First-principles data

formula; symmetry; case; theory; result
magnesium cadmium zinc telluride MgCd2ZnTe4; I-4, no. 82; missing Te atom, at the defect's most favorable μ limit; r2SCAN+rVV10 with HSE06 band edges; "ΔEf(q = +2) with the Fermi energy at the VBM 0.17 eV; ΔEf(q = +1) with the Fermi energy at the VBM 1.43 eV; ΔEf(q = 0) with the Fermi energy at the VBM 1.83 eV; ΔEf(q = -1) with the Fermi energy at the VBM 3.88 eV; ΔEf(q = -2) with the Fermi energy at the VBM 5.68 eV"
sodium lithium sulfide Na2LiS3; Cm, no. 8; -; DFT (r2SCAN); "lowest zone-center optical phonon frequency (negative if imaginary) 61.53 cm⁻¹; one-third of the trace of the high-frequency dielectric tensor 3.792; directionally averaged long-wavelength refractive index 1.947"